crystal & space group & system & theory & remark & result \\
\hline
BiLaSb & #64 & - & r2SCAN+rVV10 & - & volume 31.9 Å³/atom \\
Ga₁₀La₂Ni & #139 & - & r2SCAN & - & shear modulus 44.3 GPa; Young's modulus 112 GPa; Poisson ratio 0.27; density 6.98 g/cm³; hydrostatic bulk modulus 81.1 GPa; universal anisotropy index 0.04 \\
Al₂SiO₅ glass & - & Ge atom occupying an Al site & HSE06 & this method missed its lab check; a learned potential made the glass; HSE06 spreads holes too much in silica & standard deviation over sites of the vertical level above valence band (charge 0 to +1) 0.43 eV; standard deviation over sites of the vertical level above valence band (charge 0 to -1) 0.39 eV; standard deviation over sites of the vertical level above valence band (charge -1 to 0) 0.24 eV \\
Cs3SbS4 & Pnma & at 300 K & r2SCAN+rVV10 & - & frequency below which heat is carried in 100 nm grains (50%) 24 cm-1; frequency below which heat is carried in 100 nm grains (90%) 66 cm-1 \\
C₈H₉NO₂ & #14 & - & HSE06 & - & calculated band gap 3.83 eV \\
Ni4Al & Imma & - & r2SCAN & - & magnetisation 0.28 T; spin polarisation at Fermi level -37 % \\
Ga₈GeO₄Si₃ & #5 & biaxially strained by +3% in the (100) plane & PET-MAD-S 1.6 (machine-learned potential) & - & energy relative to the unstrained cell 10.21 meV/atom; mean in-plane stress, positive in tension 3.284 GPa \\
ClLaS & #14 & - & r2SCAN+rVV10 shifted to the HSE06 gap & - & onset of direct absorption at 1 per μm 4.02 eV; calculated onset above band gap 0.09 eV; onset of direct absorption at 10 per μm 4.06 eV; direct absorption at 589 nm 0.00 per μm; efficiency of an ideal solar cell 0.5 μm thick by direct absorption 0.0 % \\
UC10O2N2H10Cl4 & P-1 & - & r2SCAN+rVV10 & - & field gradient Vzz (O) 0.48 ×10²¹ V/m²; field gradient's asymmetry (O) 0.75; quadrupole coupling size (O) 0.298 MHz; highest NQR line (O) 0.082 MHz \\
TeY₂ & #12 & - & r2SCAN+rVV10 & - & log moment slope with log volume 2.31; hydrostatic bulk modulus 57.6 GPa \\
B₂Cu₂O₆Sr & #121 & - & r2SCAN & - & electrons per atom (filled shells, Cu 3d) 9.2; band centre from the valence band top (filled shells, Cu 3d) -2.23 eV; electrons per atom (filled shells, B 2p) 1.0; band centre from the valence band top (filled shells, B 2p) -5.39 eV; electrons per atom (filled shells, O 2p) 5.0; band centre from the valence band top (filled shells, O 2p) -3.94 eV \\
C₃₀H₂₄CoN₄O₈ & #2 & - & HSE06 & - & calculated least direct gap 3.31 eV \\